Compound, Space group, experimental value, Functional, Remark, Result
α-cesium chloride, -, "band gap = 8.3 eV (CsCl type, mostly low-temperature values)", RPBE, -, theoretical lowest direct bandgap 4.83 eV
PbSnP₂S₆, #4, -, hybrid DFT (HSE06), -, theoretical lowest direct bandgap 2.63 eV; theoretical energy gap including spin-orbit interaction 2.34 eV
PrTa₃O₉, #11, -, hybrid DFT (HSE06), 4f levels left out, theoretical lowest direct bandgap 4.92 eV; theoretical energy gap including spin-orbit interaction 4.70 eV; theoretical smallest direct gap including spin–orbit coupling (SOC) 4.85 eV
SrAgTeBr, #166, -, hybrid DFT (HSE06), -, theoretical lowest direct bandgap 2.50 eV; theoretical energy gap including spin-orbit interaction 2.27 eV; theoretical smallest direct gap including spin–orbit coupling (SOC) 2.27 eV
MgZn₂Br₆·6H₂O, #71, -, hybrid DFT (HSE06), -, theoretical lowest direct bandgap 5.09 eV; theoretical energy gap including spin-orbit interaction 4.96 eV; theoretical smallest direct gap including spin–orbit coupling (SOC) 4.96 eV
lead feldspar (PbAl₂Si₂O₈), #15, -, hybrid DFT (HSE06), -, theoretical lowest direct bandgap 5.97 eV; theoretical energy gap including spin-orbit interaction 5.41 eV; theoretical smallest direct gap including spin–orbit coupling (SOC) 5.42 eV
Ca2Pd(PO4)2, C2/m, -, hybrid DFT (HSE06), -, theoretical lowest direct bandgap 3.68 eV
Cs₃Mg₂PuCl₉, #164, -, hybrid DFT (HSE06), -, theoretical lowest direct bandgap 1.52 eV